* FeRu3 in P-6m2, #187, double counting: fixed, bands: pbesol, kelvin: 600: PBEsol+DMFT at 600 K with a fixed double counting, paramagnetic calculated paramagnetic-phase band gap from dynamical mean-field theory 0.0 eV, DMFT mass enhancement 1.66, DMFT Sommerfeld coefficient per mole of formula units 15.8 mJ/(mol K²), max. long-lived local moment m_z (DMFT, PM phase) 1.01 Bohr magnetons, maximum DMFT instantaneous local moment √⟨m_z²⟩ 2.17 Bohr magnetons
* Ag2AsCl6K in R-3, #148: HSE06 calculated E_g^dir 4.290 eV
* AsBaRh2 in R-3m, #166: r2SCAN density of states N(E) averaged over approximately E_F ± 0.2 eV 0.385 states/eV per atom, Fermi-surface average of v_F 4.518 10⁵ m/s, ħω_p (directional average) 3.674 eV, basal-plane Drude plasma energy ħω_p 4.276 eV, unscreened plasma frequency along c 1.982 eV, orientation-averaged ρλ product 21.25 10⁻¹⁶ Ω m²
* BeS2Zn in I-42d, #122, bands: hse06, direction: fastest, kelvin: 300, field: 100, length: 50: ensemble Monte Carlo (on r²SCAN's valleys corrected by HSE06) peak electron drift velocity 1.47 10⁷ cm/s, applied field needed to bring electrons to 90% of their highest drift velocity 120 kV/cm, drop in electron drift velocity from its peak to its value at twice the peak field 13 %, electron drift velocity under an applied field of 100 kV/cm 1.23 10⁷ cm/s, average electron energy at 100 kV/cm 0.084 eV, average electron velocity over the first 50 nm at 100 kV/cm 1.17 10⁷ cm/s